ScY3Sr3Te8 [R-3m] by r2SCAN+rVV10 → field gradient Vzz (Sr) -1.12 ×10²¹ V/m², field gradient's asymmetry (Sr) 0.38, quadrupole coupling size (Sr) 8.23 MHz, highest NQR line (Sr) 1.36 MHz, field gradient Vzz (Y) 1.05 ×10²¹ V/m², field gradient's asymmetry (Y) 0.23
C2H9CoNO7P2 [P-1] by r2SCAN+U+rVV10 → field gradient Vzz (N) -0.50 ×10²¹ V/m², field gradient's asymmetry (N) 0.37, quadrupole coupling size (N) 0.247 MHz, highest NQR line (N) 0.208 MHz, field gradient Vzz (Co) 8.94 ×10²¹ V/m², field gradient's asymmetry (Co) 0.65
K2CrP2S7 [C2/m] by r2SCAN+rVV10 → mean Bader basin volume (K) 21.6 Å³, mean Bader basin volume (Cr) 9.9 Å³, mean Bader basin volume (P) 10.5 Å³, mean Bader basin volume (S) 30.5 Å³
(114)-oriented Pd7Fe surface [I4/mmm], Pd7Fe termination above Pd7Fe by r²SCAN → work function 5.03 eV
CoScBN [P4/nmm] by r²SCAN → mean Bader basin volume (Sc) 9.1 Å³, mean Bader basin volume (Co) 11.0 Å³, mean Bader basin volume (B) 6.2 Å³, mean Bader basin volume (N) 13.4 Å³
Pd5Mn2As [Pbam] by r²SCAN → states at the Fermi level per eV per atom of its element (Mn 3d) 0.098, states at the Fermi level per eV per atom of its element (Pd 4d) 0.30, states at the Fermi level per eV per atom of its element (As 4s) 0.13, states at the Fermi level per eV per atom of its element (As 4p) 0.48
SiS2 [P21/c], Cl on S's site, site 4e at 0.25 0.14 0.49 by HSE06 → transition level above valence band (+1/-1) 2.57 eV, transition level below conduction band (+1/-1) 1.51 eV
Re2C [P63/mmc] by r²SCAN → field gradient Vzz (Re) -14.8 ×10²¹ V/m², field gradient's asymmetry (Re) 0.00, quadrupole coupling size (Re) 693 MHz, highest NQR line (Re) 208 MHz, field gradient Vzz (C) 0.14 ×10²¹ V/m², field gradient's asymmetry (C) 0.00
(0001)-oriented Ni2Si3 surface [P63/mmc], half a plane of Si termination above Ni by r²SCAN → work function 4.93 eV
C12H10CuN4O4 [P21/c] by r2SCAN+rVV10 → electrons per atom (filled shells, N 2p) 2.5, band centre from the valence band top (filled shells, N 2p) -5.92 eV, electrons per atom (filled shells, H 1s) 0.7, band centre from the valence band top (filled shells, H 1s) -5.80 eV
NpNbO4 [C2/c] by GGA-PBEsol → PBEsol gap of the bands other than f, at the valence in the Hubbard-I limit 3.5 eV
Sr4PtAs2 [I-42d], temperature: 900, bands: hse06, carriers: electrons, doping: 19 by AMSET without the carriers' screening of phonons (r2SCAN's bands fitted to HSE06's, with spin-orbit coupling) → Seebeck coefficient with 10¹⁹ electrons per cm³ at 900 K by AMSET -518 μV/K, peak power factor with electrons at 900 K by AMSET 9.2 μW/(cm K²), peak power factor with electrons at 900 K by AMSET along the best axis 20.7 μW/(cm K²), ratio of the best axis's peak power factor with electrons at 900 K by AMSET to the worst axis's at that doping 6.1, peak figure of merit with electrons at 900 K for an assumed lattice 0.71
CsAuO2 [Cmcm] by r2SCAN+SOC → valence spin splitting 0.00 meV, valence spin splitting coefficient α 0.00 eV Å, conduction spin splitting 0.00 meV, conduction spin splitting coefficient α 0.00 eV Å
SbO(AsO4) [P212121], Sb on As's site by r2SCAN with HSE06 band edges → emission width at 300 K (electron capture at charge +1) 0.66 eV
ZnPt2Sc [I4/mmm] by HSE06 → density of states within about 0.2 eV of the Fermi level 0.237 states/eV per atom, mean Fermi velocity 9.089 10⁵ m/s
ZrBi2CaO6 [R3], hole carriers by HSE06+SOC (remark: The holes are so heavy that they may hop rather than move in bands, which the calculation assumes) → Seebeck coefficient at 300 K (doping 1e+18 per cm³) 743 μV/K, Seebeck coefficient at 300 K (doping 1e+19 per cm³) 544 μV/K, Seebeck coefficient at 300 K (doping 1e+20 per cm³) 347 μV/K, Seebeck coefficient at 300 K (doping 1e+21 per cm³) 155 μV/K
VInMgO4 [C2/m] by r2SCAN+U → largest spin moment within a sphere 1.58 μB, best other order less best altermagnet -1.2 meV per magnetic atom
Zn2CdSeTe2 [I-4m2] by GGA-PBEsol → elastic constant C13 42.30 GPa, elastic constant C33 67.88 GPa, elastic constant C44 27.42 GPa, Poisson's ratio (Hill average) 0.322, longitudinal speed of sound in a polycrystal 3.702 km/s, transverse speed of sound in a polycrystal 1.896 km/s
Zn8Pt6Mg [R-3] by r²SCAN → volume 16.2 Å³ per atom
NiWSi2 [Cm] by HSE06 → calculated band gap 0.00 eV
PtLi2Br6 [P-31m], 2D form, 3L by r2SCAN+rVV10 → calculated band gap 2.07 eV
Yb2Ti(BO3)2 [C2/m] by r2SCAN+U → mean spins with what they induce (Ti) 2 μB
SnPtRh3 [P-1] by r²SCAN → calculated band gap with spin-orbit coupling 0.00 eV
(21-30)-oriented K2Cs surface [P63/mmc] by r2SCAN+rVV10 → surface energy 0.13 J/m²
Cs2NaCeF6 [Fm-3m] by r2SCAN+U → energy above hull 3 meV/atom, density 4.62 g/cm³
Pd3RhV2 [Pmm2] by r²SCAN → bulk modulus 192 GPa
BiAgFr2 [Cmcm] by r2SCAN+rVV10 shifted to the HSE06 gap → refractive index at long wavelengths 2.85, electronic permittivity 8.14, refractive index at 589 nm 3.88, birefringence at long wavelengths 0.350, birefringence at 589 nm 0.865, onset of direct absorption at 1 per μm 1.60 eV
Li15Pd4 [I-43d], dilute Al solute by r²SCAN (remark: it replaces Li; with a chemical potential of -0.05 eV for the replaced atom) → heat of solution from its element -0.81 eV
Sn2AuAgPd [P4/nmm] by r²SCAN → plasma frequency 5.46 eV, rms Fermi velocity 8.09 ×10⁵ m/s, resistivity times mean free path 14.2 ×10⁻¹⁶ Ω m², lowest plasma frequency 5.44 eV, highest plasma frequency 5.50 eV, resistivity times mean free path along best axis 13.8 ×10⁻¹⁶ Ω m²
Na3BiO4 [P2/c] by r²SCAN → field gradient Vzz (Bi) 19.6 ×10²¹ V/m², field gradient's asymmetry (Bi) 0.51, quadrupole coupling size (Bi) 200 MHz, highest NQR line (Bi) 32.6 MHz
RhTiSrP2 [I-4m2] by r²SCAN → plasma frequency 2.92 eV, rms Fermi velocity 3.96 ×10⁵ m/s, resistivity times mean free path 23.3 ×10⁻¹⁶ Ω m², lowest plasma frequency 1.54 eV, highest plasma frequency 3.40 eV, resistivity times mean free path along best axis 17.3 ×10⁻¹⁶ Ω m²
ordered Zr0.5Ti0.5Sb [P21] by r²SCAN → unscreened plasma energy of free electrons 3.48 eV, lowest plasmon 17.36 eV, sunlight absorbed by an opaque piece 50 %, daylight through a 10 nm film 26 %, width of hyperbolic range 0.00 eV, mean interband ε2 from 800 to 2500 nm 22